We ran rev-vdW-DF2 on ordered Sn0.5Ge0.5Se0.5Te0.5 (space group Pm, monoclinic) and found that its unit cell volume (8 atoms) is 223.0 Å³.
When Ta2S5 (space group C2/m, monoclinic) is calculated with r2SCAN, the unit cell volume (14 atoms) is 420.2 Å³.
We ran r²SCAN+rVV10 on In3Zr (space group I4/mmm, tetragonal) and found that its unit cell volume is 176.6 Å³ and its number of atoms in the cell is 8.
We ran r²SCAN+D3(BJ) on Al2In2N3Sb (space group P3m1, trigonal) and found that its unit cell volume is 130.9 Å³, its number of formula units Z is 1 and its volume per atom is 16.36 Å³.
When CuAuAgIn (space group F-43m) is calculated with BLYP, the unit cell volume is 305.6 Å³ and the number of atoms in the cell is 16.
We ran PBEsol on Pt2Ni3Co3 (space group R3m, rhombohedral) and found that its unit cell volume (hexagonal axes) is 284.7 Å³ and its number of formula units Z is 3.
When MnNbGe2 (space group P21) is calculated with PBEsol, the unit cell volume is 120.0 Å³ and the number of atoms in the cell is 8.
When KCrF3 (space group P3121) is calculated with PBE, the unit cell volume (Z = 3) is 227.1 Å³.
When Sc2SiGeO7 (space group Imma, orthorhombic) is calculated with PBEsol, the unit cell volume (44 atoms) is 422.5 Å³.
We ran r2SCAN on CdCa3S4 (space group Pmmm, orthorhombic) and found that its unit cell volume (Z = 1) is 180.1 Å³.
We ran r2SCAN on SnNa2GeCl6 (space group R3, rhombohedral) and found that its unit cell volume (hexagonal axes) is 907.2 Å³ and its number of formula units Z is 3.
We ran r2SCAN on In3CuNi2 (space group Cmmm, orthorhombic) and found that its unit cell volume is 208.6 Å³ and its number of atoms in the cell is 12.
When In4NSbAs2 (space group Pm, monoclinic) is calculated with PET-OMAD-S (machine-learned potential), the unit cell volume is 206.4 Å³ and the number of atoms in the cell is 8.
When ZnMg2O3 (space group Immm, orthorhombic) is calculated with HSE06, the unit cell volume (Z = 2) is 113.5 Å³.
When Cd6ZnHgS6Te2 (space group P1) is calculated with HSE06, the unit cell volume is 433.6 Å³ and the number of formula units Z is 1.
We ran r²SCAN+D3(BJ) on YAlGe (space group Cmcm) and found that its unit cell volume is 265.8 Å³ and its number of atoms in the cell is 12.